Simulation summary

HSE06 predicts that C38H32O4Si4 [P-1] has a theoretical minimum direct band gap of 3.71 eV and a theoretical band gap with SOC of 3.54 eV.

RPBE predicts that h-YInO₃ has a theoretical minimum direct band gap of 2.24 eV.

HSE06 gives Sr2Ga2SiO7 [P21] a theoretical minimum direct band gap of 5.42 eV and a theoretical band gap with SOC of 5.28 eV.

r2SCAN gives RaMgPH [P3m1] a theoretical minimum direct band gap of 2.67 eV and a theoretical band gap with SOC of 2.35 eV.

r2SCAN predicts that K2CeSi6O15 [C2/c] has a theoretical minimum direct band gap of 2.63 eV.

HSE06 gives Cd₃Fe₅Ga₄S₁₆ [P1] a theoretical minimum direct band gap of 2.19 eV.

HSE06 predicts that ScIn₂TaO₆ [P312] has a theoretical minimum direct band gap of 4.19 eV and a theoretical band gap with SOC of 3.81 eV.

HSE06 predicts that Rb₂MnH₅ [P4/mmm] has a theoretical minimum direct band gap of 1.67 eV.

r2SCAN+U gives CoPuO₄ [Cmmm] a theoretical minimum direct band gap of 0.96 eV and a theoretical band gap with SOC of 0.81 eV.

r2SCAN+U gives KCrO₂ [P6₃/mmc] a theoretical minimum direct band gap of 3.45 eV.

HSE06 gives K₂LiPt₂O₆ [C2/m] a theoretical minimum direct band gap of 0.20 eV.

When Ga2O3 (C2/m) is measured, the band gap is 4.85 eV (300 K). When Ga2O3 (β, C2/m) is measured, the smallest direct gap is 4.9 eV (ARPES). HSE06 predicts that Ga₂O₃ [Pbcn] has a theoretical minimum direct band gap of 4.46 eV and a theoretical band gap with SOC of 4.30 eV.